In3Ce (No. 221) was studied in PET-OMATPES (a learned potential that was trained on r2SCAN), at its own relaxed structure and not DFT's, where its unit-cell volume (Z = 1) equals 103.8 Å³.

Al2BNP2 (No. 8) was studied in PBEsol, where its unit cell volume equals 166.0 Å³, its number of formula units Z equals 2 and its volume per atom equals 13.84 Å³.

Within vdW-DF2, alpha-CsCl (Pm-3m) is found to have a volume of the conventional unit cell (Z = 1) of 74.84 Å³.

Within MEAM (force field), MgCa4 (No. 114) is found to have a volume of the unit cell (Z = 2) of 399.4 Å³.

Bi3CsSe5 (No. 62) was studied in AM05, where its conventional cell volume equals 1190 Å³ and its number of atoms in the cell equals 36.

PtRhSbTe3 (P21) was studied in r2SCAN+rVV10, where its cell volume V equals 276.8 Å³ and its number of formula units Z equals 2.

MgZn2P2 (P-3m1) was studied in r²SCAN, where its conventional cell volume (Z = 1) equals 86.34 Å³ and its volume per atom equals 17.27 Å³.

Within LDA, Li2CsBr3 (No. 115) is found to have a cell volume (6 atoms) of 162.2 Å³.

rock salt BaS was studied in r²SCAN, where its unit-cell volume equals 265.2 Å³, its number of formula units Z equals 4 and its volume per atom equals 33.15 Å³.

WTa6B7 (No. 12) was studied in MACE-MPA-0 (machine-learned potential), where its unit-cell volume equals 335.2 Å³ and its number of formula units Z equals 2.

Co3W (No. 221) was studied in EAM (force field), where its cell volume (Z = 1) equals 49.01 Å³.

Within r²SCAN, VMnNaS3 (No. 2) is found to have a unit cell volume of 228.0 Å³ and a number of atoms in the cell of 12.